SnC2O4 in C2/c, (20-3) surface, ending in O over C / r²SCAN+rVV10 / γ_surf: 0.55 J/m²
NaCrNpO₆ in C2/c / r2SCAN / E_hull: 150 meV per atom / cohesive energy: 5.23 eV per atom / mass per unit volume: 5.68 g/cm^3 / ΔE_f with SOC: -2.390 eV per atom